Simulation summary

PET-MAD-S 1.6 (machine-learned potential) gives CaMg2Bi2 in P-3m1 a volume of the conventional unit cell (5 atoms) of 152.2 Å³ and a volume per atom of 30.43 Å³.

PET-MAD-S 1.6 (machine-learned potential) predicts that SiC in C2/m has a volume of the unit cell (Z = 8) of 170.2 Å³.

DFT (PBE) gives cubic LAO a conventional cell volume (Z = 1) of 55.17 Å³.

DFT (PBEsol) gives diaspore (HAlO2) a unit-cell volume (16 atoms) of 116.9 Å³.